Compound  Symmetry  Functional  Electron band mass [m_e]
AgCoO2  P63/mmc  r²SCAN+U  0.68
Ti2PtBa4O10  Cmce  DFT-r2SCAN  1.90
ZnLi3Na3F8  R-3m  DFT-r2SCAN  0.64
Cd2LiRb3H8  P-3m1  DFT-r2SCAN  0.55
PuCe2O4Se  P4/mmm  r²SCAN+U  15.00
Mo2ScLiO8  P-3m1  DFT-r2SCAN  1.80
CrBeSm3S7  P63  DFT-r2SCAN  3.40
Rb4GeSiSe6  Cm  r²SCAN+rVV10  1.10
K5Rb2O2Br3  I4/mmm  r²SCAN+rVV10  0.42
IrInBa2O6  C2/m  DFT-r2SCAN  3.90
Sc4GeO8  C2/m  DFT-PBEsol  0.82
Y2OSeF2  P63/m  DFT-r2SCAN  3.10